DFT results

| Formula | Symmetry | Case | Method | Remark | Result |
|---|---|---|---|---|---|
| cubic BAs | - | beryllium-silicon pair (Be_B–Si_As) | HSE | shallow levels aren't counted | highest thermodynamically stable charge state 0 e; lowest stable net charge -2 e |
| cubic In2O3 | - | magnesium-fluorine pair (Mg_In–F_i) | HSE | Mg_In–F_i(0) can rearrange into a lower defect; Mg_In–F_i can rearrange into a lower defect; shallow levels aren't counted | highest thermodynamically stable charge state 0 e |
| α-Al2O3 | R-3c | magnesium-vacancy pair (Mg_Al–V_O) | HSE | shallow levels aren't counted | highest thermodynamically stable charge state 1 e; lowest stable net charge -1 e |
| zinc blende Si0.5Ge0.5 | - | boron-hydrogen pair (B_Ge–H_i), ordered arrangement of the alloy atoms | HSE | shallow levels aren't counted | highest thermodynamically stable charge state 0 e; lowest stable net charge -2 e |
| m-ZrO2 | - | lanthanum-vacancy pair (La_Zr–V_O) | HSE | shallow levels aren't counted | highest thermodynamically stable charge state 2 e; lowest stable net charge -2 e |
| wurtzite AlN | - | sulfur-vacancy pair (S_N–V_N) | HSE | S_N–v_N(+4) may not be converged; shallow levels aren't counted | highest thermodynamically stable charge state 4 e |
| α-GaN | - | manganese-fluorine pair (Mn_Ga–F_i) | HSE | Mn_Ga–F_i can rearrange into a lower defect; shallow levels aren't counted | highest thermodynamically stable charge state 2 e; lowest stable net charge -2 e |